Simulation summary

Task: estimate the MACE-MPA-0 (machine-learned potential) result for SrCu₂SiS₄ (space group #121) (remark: doubtful: it relaxed to a cell whose proportions differ from the given one's by over 8%; without LO-TO splitting).
Answer: highest-frequency Γ mode without LO–TO splitting 480 cm⁻¹

Task: estimate the r²SCAN result for YAgAl3 (space group I4mm).
Answer: real dielectric function ε1(633 nm) -0.77 and imaginary part of the dielectric function at 633 nm 28

Q: What does r²SCAN give for SrNi₅ (space group #191)?
A: The incompressibility is 126 GPa.

Task: estimate the r²SCAN result for CaPt₂AlGe (space group #129).
Answer: lightness (L*) 83, a* value -2, yellowness (b*) 18 and C* value in CIELAB color space 18

Task: estimate the r2SCAN+rVV10 result for BeSiS₃ (space group #21).
Answer: incompressibility 68 GPa

Q: What does r²SCAN give for Ca3Mg2Pt3 (space group P63/mcm)?
A: The D(EF) with spin-orbit interaction is 0.31 per eV per atom and the cohesive energy Ec including the spin-orbit interaction is 3.92 eV per atom.

Task: estimate the r²SCAN result for Au₁₂Zn₆In (space group #148).
Answer: ρλ product along the least favorable axis 13.6 ×10⁻¹⁶ Ω m²

Q: What does HSE06 give for a neutral Cs vacancy in CsH2N (space group P1) (52-atom cell) (remark: doubtful: the result may have an error that comes from the set-up or the analysis)?
A: The largest local spin magnetic moment μ_spin is 0.091 Bohr magnetons.

Task: estimate the r2SCAN+rVV10 result for CoMnO₃(OH) (space group #6).
Answer: formation energy -1.60 eV per atom

Task: estimate the r²SCAN result for MnNiPdAl (space group #119).
Answer: total magnetic moment per atom 1.16 μ_B/atom

Q: What does r²SCAN give for Gd₃CCl₃ (space group #214)?
A: The Gd 5d orbital occupancy per atom is 1.9, the centre of gravity of the occupied Gd 5d states with respect to the Fermi energy is -3.45 eV, the Gd 4f orbital occupancy per atom is 7.1, the centre of gravity of the occupied Gd 4f states with respect to the Fermi energy is -5.80 eV, the C 2p orbital occupancy per atom is 3.3 and the centre of gravity of the occupied C 2p states with respect to the Fermi energy is -2.62 eV.

Task: estimate the r²SCAN result for dilute-limit Co incorporation in MoRu₃ (space group #187) (remark: it replaces Mo).
Answer: enthalpy of solution at saturation -0.22 eV, solute misfit volume -4.9 Å³ per solute atom and solute magnetic moment 1.2 Bohr magnetons

Q: What does r²SCAN give for Ba₃YIrO₆ (space group #167) (T = 600 K)?
A: The lattice thermal conductivity is 3.0 W/m·K, the lattice thermal conductivity κl in the absence of isotopic disorder is 3.0 W/m·K, the lattice thermal conductivity of a polycrystal with 100 nm grains is 2.4 W/m·K, the lattice contribution to the thermal diffusivity is 1.2 mm²/s, the ρc_v is 2.45 MJ/(m³ K) and the heat-capacity-weighted phonon–phonon linewidth in per cent of frequency is 3.7.

Task: estimate the r2SCAN with HSE06 band edges result for hydrogen in an interstitial position (Hᵢ) in alpha-PbO2-type GeO₂ (optimal growth conditions for forming the defect).
Answer: formation energy for EF in the middle of the band gap -0.10 eV

Task: estimate the r2SCAN with HSE06 band edges result for a lithium atom occupying a calcium lattice site (LiCa) in CaCN₂ (space group #166) (remark: further charges may be stable).
Answer: PL FWHM (300 K, electron capture, initial charge 0) 0.55 eV

Task: estimate the r2SCAN+U+rVV10 result for RbYVBr₆ (space group #163).
Answer: Curie point temperature 0.81 K, mean-field estimate of the ordering temperature 1.6 K, θCW 1.6 K and magnon band width 0.42 meV

Task: estimate the r²SCAN result for Sr₆MgRu₂O₁₂ (space group #12).
Answer: 46 component of the elastic stiffness tensor in Voigt notation 0.0 GPa

Q: What does r²SCAN give for PdRhTiSe4 (space group Cm)?
A: The orbital-resolved DOS at EF for Pd 4d (eV⁻¹ per Pd atom) is 0.84, the orbital-resolved DOS at EF for Rh 4d (eV⁻¹ per Rh atom) is 0.47, the orbital-resolved DOS at EF for Ti 3d (eV⁻¹ per Ti atom) is 0.80 and the orbital-resolved DOS at EF for Se 4p (eV⁻¹ per Se atom) is 0.33.

Q: What does PBEsol give for In₈As₇Sb (space group #146)?
A: The optical reflectance for 589 nm light is 51.21 %, the refractive index at 589 nm is 4.607, the k (589 nm) is 2.517, the refractive index at 193 nm is 0.901 and the k (193 nm) is 2.315.

Q: What does r2SCAN+rVV10 give for CuC₆N₂H₄SCl (space group #46)?
A: The energy above the convex hull is 294 meV atom⁻¹, the E_coh is 4.94 eV per atom and the theoretical density is 2.24 g/cm3.

Q: What does r2SCAN+rVV10 give for C₁₄H₁₃NOS (space group #4)?
A: The formation energy is -0.05 eV per atom.

Q: What does r²SCAN give for Sr4SnRuO8 (space group P4/mmm)?
A: The charge-current spin polarization Pj is -73 %.

Task: estimate the r²SCAN result for La₄O₃N₂ (space group #12).
Answer: La 5d orbital occupancy per atom 1.4, mean energy of the filled lanthanum 5d states measured from the valence band edge -1.94 eV, La 4f orbital occupancy per atom 0.2, mean energy of the filled lanthanum 4f states measured from the valence band edge -1.21 eV, O 2p orbital occupancy per atom 4.8 and mean energy of the filled oxygen 2p states measured from the valence band edge -2.52 eV

Q: What does r²SCAN give for Nb2SiBAs2 (space group P-4m2)?
A: The total magnetic moment per atom is 0.00 μ_B/atom.